Ba3Fe2WO9 (space group P63/mmc) by r2SCAN → highest magnetic moment on any atom 3.82 μ_B, magnetization 0.00 T, E(lowest non-FM order) − E(FM) -32 meV per magnetic atom
Cu₅FeO₈ (space group F4̄3m) by HSEsol → highest magnetic moment on any atom 3.75 μ_B, magnetization 0.26 T, E(lowest non-FM order) − E(FM) -76 meV per magnetic atom